First-principles data

Compound	Symmetry	Case	Method	Surface energy σ [J/m²]
TbMoO₄Cl(010) surface	C2/m	-	r2SCAN	0.43
Ga<sub>4</sub>Cu<sub>2</sub>NiSr	R-3m	(10-10) slab, film 5.9 angstroms in thickness	r2SCAN	1.12